{"compound": "Ca2TiO4", "space_group": "I4/mmm", "method": "hybrid DFT (HSE06)", "volume of the conventional unit cell [Å³]": 173.2, "number of atoms in the cell": 14}
{"compound": "C10H2F4O2Te", "space_group": "P-1", "method": "r2SCAN+D3(BJ)", "conventional cell volume [Å³]": 465.5, "number of atoms in the cell": 38, "volume per atom [Å³]": 12.25}
{"compound": "K3P", "space_group": "P63/mmc", "method": "PET-OMat-S (machine-learned potential)", "cell volume V [Å³]": 290.2, "number of formula units Z": 2}
{"compound": "SbB3N4", "space_group": "Amm2", "method": "DFT (r2SCAN)", "unit cell volume (16 atoms) [Å³]": 198.5}
{"compound": "Ge5Sn", "space_group": "P3m1", "method": "GFN1-xTB (tight binding)", "unit cell volume [Å³]": 153.5, "number of atoms in the cell": 6}
{"compound": "Hf6RuRh", "space_group": "I4/mmm", "method": "MS-PBEl", "volume of the unit cell (Z = 2) [Å³]": 306.9}
{"compound": "wurtzite CdS", "space_group": "P63mc", "method": "SevenNet-0+D3(BJ) (machine-learned potential)", "unit cell volume (4 atoms) [Å³]": 101.3, "volume per atom [Å³]": 25.31}
{"compound": "CaTaN2", "space_group": "R-3m", "method": "PET-OMat-S (machine-learned potential)", "unit-cell volume (hexagonal axes, 12 atoms) [Å³]": 146.4}
{"compound": "MnFe5", "space_group": "P2/m", "method": "DFT-PBEsol", "conventional cell volume (Z = 1) [Å³]": 64.66}
{"compound": "B2NP", "space_group": "P3m1", "method": "PET-OMAD-S (machine-learned potential)", "unit cell volume (Z = 1) [Å³]": 34.70}
{"compound": "monoclinic benzene (C6H6)", "method": "HSE06+D3(BJ)", "unit cell volume (24 atoms) [Å³]": 226.5}
{"compound": "HfMoCN", "space_group": "R3m", "method": "PET-MAD-S 1.6 (machine-learned potential)", "unit cell volume (hexagonal axes, Z = 3) [Å³]": 133.0}
{"compound": "Sr3LaP3", "space_group": "R3c", "method": "DFT (r2SCAN)", "volume of the conventional unit cell (hexagonal axes) [Å³]": 1181, "number of formula units Z": 6}
{"compound": "Co2NiSi", "space_group": "I-4m2", "method": "DFT (r2SCAN)", "unit-cell volume [Å³]": 84.08, "number of formula units Z": 2}
{"compound": "NaLiGa2Te4", "space_group": "I-4", "method": "r2SCAN+D3(BJ)", "conventional cell volume [Å³]": 505.1, "number of formula units Z": 2}
{"compound": "CaAl2S4", "space_group": "R-3m", "method": "DFT (LDA)", "volume of the conventional unit cell (hexagonal axes) [Å³]": 446.6, "number of formula units Z": 3, "volume per atom [Å³]": 21.27}
{"compound": "Ca2LaSbO6", "space_group": "P21/c", "method": "r2SCANh", "unit cell volume [Å³]": 278.4, "number of formula units Z": 2, "volume per atom [Å³]": 13.92}
{"compound": "alpha-Cs3Sb2Cl9", "space_group": "P-3m1", "method": "DFT-PBE", "volume of the unit cell [Å³]": 501.4, "number of atoms in the cell": 14}
{"compound": "In4GaScN6", "space_group": "Pmm2", "method": "PET-OMAD-S (machine-learned potential)", "unit-cell volume [Å³]": 174.6, "number of formula units Z": 1}
{"compound": "Ba3Ag2Sb4", "space_group": "C2/m", "method": "hybrid DFT (HSE06)", "cell volume V (18 atoms) [Å³]": 602.7}
{"compound": "Ta3MoWC5", "space_group": "Imm2", "method": "PET-MAD-S 1.6 (machine-learned potential)", "volume of the unit cell [Å³]": 215.8, "number of atoms in the cell": 20}
{"compound": "Hg4Cu3", "space_group": "I4/mmm", "method": "optPBE-vdW", "unit cell volume [Å³]": 264.2, "number of formula units Z": 2}
{"compound": "MoCo8", "space_group": "I4/mmm", "method": "hybrid DFT (HSE06)", "volume of the conventional unit cell (18 atoms) [Å³]": 221.2}
{"compound": "Ca2CuGe3", "space_group": "P6/mmm", "method": "DFT (r2SCAN)", "volume of the conventional unit cell [Å³]": 257.3, "number of formula units Z": 2}